Simulation summary

PtSe2 (R-3m), holes / HSE06 + spin-orbit coupling / thermoelectric power at room temperature and a carrier density of 1e+18 cm⁻³: 492 μV K⁻¹ / thermoelectric power at room temperature and a carrier density of 1e+19 cm⁻³: 295 μV K⁻¹ / thermoelectric power at room temperature and a carrier density of 1e+20 cm⁻³: 118 μV K⁻¹ / thermoelectric power at room temperature and a carrier density of 1e+21 cm⁻³: 30 μV K⁻¹
GaCdSm (P-62m), electron carriers / r2SCAN + spin-orbit coupling (remark: The undoped crystal's own electrons and holes change the coefficient by 10 μV/K or more up to 10²¹ per cm³ at 300 K, up to 10²¹ at 600 K and up to 10²¹ at 900 K, and the second set's often at heavier doping and lower temperature too. Those values hang on the overlap, and on giving electrons and holes the same relaxation time. r2SCAN can close a real gap. In the DFT code and without spin-orbit coupling, HSE06 gives these bands no gap) / thermoelectric power at room temperature and a carrier density of 1e+18 cm⁻³: -17 μV K⁻¹ / thermoelectric power at room temperature and a carrier density of 1e+19 cm⁻³: -17 μV K⁻¹ / thermoelectric power at room temperature and a carrier density of 1e+20 cm⁻³: -15 μV K⁻¹ / thermoelectric power at room temperature and a carrier density of 1e+21 cm⁻³: -17 μV K⁻¹
Sr2SnF8 (C2/m), electrons / r2SCAN + spin-orbit coupling / thermoelectric power at room temperature and a carrier density of 1e+18 cm⁻³: -458 μV K⁻¹ / thermoelectric power at room temperature and a carrier density of 1e+19 cm⁻³: -264 μV K⁻¹ / thermoelectric power at room temperature and a carrier density of 1e+20 cm⁻³: -100 μV K⁻¹ / thermoelectric power at room temperature and a carrier density of 1e+21 cm⁻³: -24 μV K⁻¹
alpha-Sr3P2O8 (R-3m), electron carriers / r2SCAN + spin-orbit coupling / thermoelectric power at room temperature and a carrier density of 1e+18 cm⁻³: -406 μV K⁻¹ / thermoelectric power at room temperature and a carrier density of 1e+19 cm⁻³: -220 μV K⁻¹ / thermoelectric power at room temperature and a carrier density of 1e+20 cm⁻³: -120 μV K⁻¹ / thermoelectric power at room temperature and a carrier density of 1e+21 cm⁻³: -57 μV K⁻¹
AgCuCdGeSe4 (I-4), holes / r2SCAN + spin-orbit coupling (remark: The undoped crystal's own electrons and holes change the coefficient by 10 μV/K or more up to 10¹⁸ per cm³ at 300 K, up to 10¹⁹ at 600 K and up to 10²⁰ at 900 K, and the second set's often at heavier doping and lower temperature too. Those values, of which some even have their sign reversed, hang on the gap, and on giving electrons and holes the same relaxation time. r2SCAN usually makes a gap too narrow. HSE06 gives these bands a gap of 0.76 eV) / thermoelectric power at room temperature and a carrier density of 1e+18 cm⁻³: 183 μV K⁻¹ / thermoelectric power at room temperature and a carrier density of 1e+19 cm⁻³: 313 μV K⁻¹ / thermoelectric power at room temperature and a carrier density of 1e+20 cm⁻³: 159 μV K⁻¹ / thermoelectric power at room temperature and a carrier density of 1e+21 cm⁻³: 66 μV K⁻¹
ordered BeTe0.6Se0.4 (I-4m2), mobile holes (h⁺) / r2SCAN + spin-orbit coupling / thermoelectric power at room temperature and a carrier density of 1e+18 cm⁻³: 378 μV K⁻¹ / thermoelectric power at room temperature and a carrier density of 1e+19 cm⁻³: 197 μV K⁻¹ / thermoelectric power at room temperature and a carrier density of 1e+20 cm⁻³: 88 μV K⁻¹ / thermoelectric power at room temperature and a carrier density of 1e+21 cm⁻³: 35 μV K⁻¹
Ag2W2O7 (P-1), electrons / HSE06 + spin-orbit coupling / thermoelectric power at room temperature and a carrier density of 1e+18 cm⁻³: -638 μV K⁻¹ / thermoelectric power at room temperature and a carrier density of 1e+19 cm⁻³: -439 μV K⁻¹ / thermoelectric power at room temperature and a carrier density of 1e+20 cm⁻³: -243 μV K⁻¹ / thermoelectric power at room temperature and a carrier density of 1e+21 cm⁻³: -66 μV K⁻¹
Li2CdSiS4 (Pmn21), electrons / HSE06 + spin-orbit coupling / thermoelectric power at room temperature and a carrier density of 1e+18 cm⁻³: -348 μV K⁻¹ / thermoelectric power at room temperature and a carrier density of 1e+19 cm⁻³: -164 μV K⁻¹ / thermoelectric power at room temperature and a carrier density of 1e+20 cm⁻³: -47 μV K⁻¹
NbGaSrO5 (C2/c), electron carriers / r2SCAN + spin-orbit coupling / thermoelectric power at room temperature and a carrier density of 1e+18 cm⁻³: -527 μV K⁻¹ / thermoelectric power at room temperature and a carrier density of 1e+19 cm⁻³: -332 μV K⁻¹ / thermoelectric power at room temperature and a carrier density of 1e+20 cm⁻³: -164 μV K⁻¹ / thermoelectric power at room temperature and a carrier density of 1e+21 cm⁻³: -85 μV K⁻¹
SrSn2As2 (R-3m), holes / HSE06 + spin-orbit coupling / thermoelectric power at room temperature and a carrier density of 1e+18 cm⁻³: -72 μV K⁻¹ / thermoelectric power at room temperature and a carrier density of 1e+19 cm⁻³: 134 μV K⁻¹ / thermoelectric power at room temperature and a carrier density of 1e+20 cm⁻³: 74 μV K⁻¹
half-Heusler NbIrGe (F-43m), holes / HSE06 + spin-orbit coupling / thermoelectric power at room temperature and a carrier density of 1e+18 cm⁻³: 613 μV K⁻¹ / thermoelectric power at room temperature and a carrier density of 1e+19 cm⁻³: 416 μV K⁻¹ / thermoelectric power at room temperature and a carrier density of 1e+20 cm⁻³: 229 μV K⁻¹ / thermoelectric power at room temperature and a carrier density of 1e+21 cm⁻³: 98 μV K⁻¹
ScAgS2 (P-3m1), mobile holes (h⁺) / r2SCAN + spin-orbit coupling (remark: The undoped crystal's own electrons and holes change the coefficient by 10 μV/K or more up to 10¹⁸ per cm³ at 900 K, and the second set's often at heavier doping and lower temperature too. Those values hang on the gap, and on giving electrons and holes the same relaxation time. r2SCAN usually makes a gap too narrow. HSE06 gives these bands a gap of 1.91 eV) / thermoelectric power at room temperature and a carrier density of 1e+18 cm⁻³: 533 μV K⁻¹ / thermoelectric power at room temperature and a carrier density of 1e+19 cm⁻³: 346 μV K⁻¹ / thermoelectric power at room temperature and a carrier density of 1e+20 cm⁻³: 212 μV K⁻¹ / thermoelectric power at room temperature and a carrier density of 1e+21 cm⁻³: 97 μV K⁻¹
Sc4Ba3O9 (R-3m), electron carriers / HSE06 + spin-orbit coupling / thermoelectric power at room temperature and a carrier density of 1e+18 cm⁻³: -688 μV K⁻¹ / thermoelectric power at room temperature and a carrier density of 1e+19 cm⁻³: -490 μV K⁻¹ / thermoelectric power at room temperature and a carrier density of 1e+20 cm⁻³: -294 μV K⁻¹ / thermoelectric power at room temperature and a carrier density of 1e+21 cm⁻³: -113 μV K⁻¹
ordered Hf0.25Zr0.75S2 (R-3m), mobile holes (h⁺) / r2SCAN + spin-orbit coupling (remark: The undoped crystal's own electrons and holes change the coefficient by 10 μV/K or more up to 10¹⁸ per cm³ at 900 K, and the second set's often at heavier doping and lower temperature too. Those values hang on the gap, and on giving electrons and holes the same relaxation time. r2SCAN usually makes a gap too narrow. HSE06 gives these bands a gap of 1.60 eV) / thermoelectric power at room temperature and a carrier density of 1e+18 cm⁻³: 608 μV K⁻¹ / thermoelectric power at room temperature and a carrier density of 1e+19 cm⁻³: 410 μV K⁻¹ / thermoelectric power at room temperature and a carrier density of 1e+20 cm⁻³: 213 μV K⁻¹ / thermoelectric power at room temperature and a carrier density of 1e+21 cm⁻³: 59 μV K⁻¹
AgTiO5As (C2/c), mobile holes (h⁺) / HSE06 + spin-orbit coupling (remark: The holes are so heavy that they may hop rather than move in bands, which the calculation assumes) / thermoelectric power at room temperature and a carrier density of 1e+18 cm⁻³: 748 μV K⁻¹ / thermoelectric power at room temperature and a carrier density of 1e+19 cm⁻³: 550 μV K⁻¹ / thermoelectric power at room temperature and a carrier density of 1e+20 cm⁻³: 352 μV K⁻¹ / thermoelectric power at room temperature and a carrier density of 1e+21 cm⁻³: 156 μV K⁻¹
AlGaZnO4 (Imma), mobile holes (h⁺) / r2SCAN + spin-orbit coupling / thermoelectric power at room temperature and a carrier density of 1e+18 cm⁻³: 776 μV K⁻¹ / thermoelectric power at room temperature and a carrier density of 1e+19 cm⁻³: 578 μV K⁻¹ / thermoelectric power at room temperature and a carrier density of 1e+20 cm⁻³: 381 μV K⁻¹ / thermoelectric power at room temperature and a carrier density of 1e+21 cm⁻³: 196 μV K⁻¹
C16H16CdN6O8 (P-1), mobile holes (h⁺) / r2SCAN + spin-orbit coupling (remark: The holes are so heavy that they may hop rather than move in bands, which the calculation assumes) / thermoelectric power at room temperature and a carrier density of 1e+18 cm⁻³: 706 μV K⁻¹ / thermoelectric power at room temperature and a carrier density of 1e+19 cm⁻³: 508 μV K⁻¹ / thermoelectric power at room temperature and a carrier density of 1e+20 cm⁻³: 310 μV K⁻¹ / thermoelectric power at room temperature and a carrier density of 1e+21 cm⁻³: 118 μV K⁻¹
BaSn2O4H2 (P21/m), mobile holes (h⁺) / HSE06 + spin-orbit coupling / thermoelectric power at room temperature and a carrier density of 1e+18 cm⁻³: 598 μV K⁻¹ / thermoelectric power at room temperature and a carrier density of 1e+19 cm⁻³: 400 μV K⁻¹ / thermoelectric power at room temperature and a carrier density of 1e+20 cm⁻³: 208 μV K⁻¹ / thermoelectric power at room temperature and a carrier density of 1e+21 cm⁻³: 56 μV K⁻¹
YRbTe2 (P63/mmc), electron carriers / HSE06 + spin-orbit coupling / thermoelectric power at room temperature and a carrier density of 1e+18 cm⁻³: -527 μV K⁻¹ / thermoelectric power at room temperature and a carrier density of 1e+19 cm⁻³: -330 μV K⁻¹ / thermoelectric power at room temperature and a carrier density of 1e+20 cm⁻³: -149 μV K⁻¹ / thermoelectric power at room temperature and a carrier density of 1e+21 cm⁻³: -43 μV K⁻¹
WSe2 (P63mc), electron carriers / HSE06 + spin-orbit coupling / thermoelectric power at room temperature and a carrier density of 1e+18 cm⁻³: -562 μV K⁻¹ / thermoelectric power at room temperature and a carrier density of 1e+19 cm⁻³: -365 μV K⁻¹ / thermoelectric power at room temperature and a carrier density of 1e+20 cm⁻³: -177 μV K⁻¹ / thermoelectric power at room temperature and a carrier density of 1e+21 cm⁻³: -65 μV K⁻¹
MgGeP2 (I-42d), electrons / HSE06 + spin-orbit coupling / thermoelectric power at room temperature and a carrier density of 1e+18 cm⁻³: -406 μV K⁻¹ / thermoelectric power at room temperature and a carrier density of 1e+19 cm⁻³: -232 μV K⁻¹ / thermoelectric power at room temperature and a carrier density of 1e+20 cm⁻³: -120 μV K⁻¹ / thermoelectric power at room temperature and a carrier density of 1e+21 cm⁻³: -41 μV K⁻¹
Al2CaSe4 (Cccm), mobile holes (h⁺) / r2SCAN + spin-orbit coupling / thermoelectric power at room temperature and a carrier density of 1e+18 cm⁻³: 582 μV K⁻¹ / thermoelectric power at room temperature and a carrier density of 1e+19 cm⁻³: 386 μV K⁻¹ / thermoelectric power at room temperature and a carrier density of 1e+20 cm⁻³: 204 μV K⁻¹ / thermoelectric power at room temperature and a carrier density of 1e+21 cm⁻³: 66 μV K⁻¹
ScLaO3 (R-3c), electron carriers / r2SCAN + spin-orbit coupling / thermoelectric power at room temperature and a carrier density of 1e+18 cm⁻³: -685 μV K⁻¹ / thermoelectric power at room temperature and a carrier density of 1e+19 cm⁻³: -488 μV K⁻¹ / thermoelectric power at room temperature and a carrier density of 1e+20 cm⁻³: -305 μV K⁻¹ / thermoelectric power at room temperature and a carrier density of 1e+21 cm⁻³: -147 μV K⁻¹
Na2Ba2B10O19H2 (C2), mobile holes (h⁺) / r2SCAN + spin-orbit coupling (remark: The holes are so heavy that they may hop rather than move in bands, which the calculation assumes) / thermoelectric power at room temperature and a carrier density of 1e+18 cm⁻³: 738 μV K⁻¹ / thermoelectric power at room temperature and a carrier density of 1e+19 cm⁻³: 539 μV K⁻¹ / thermoelectric power at room temperature and a carrier density of 1e+20 cm⁻³: 341 μV K⁻¹ / thermoelectric power at room temperature and a carrier density of 1e+21 cm⁻³: 137 μV K⁻¹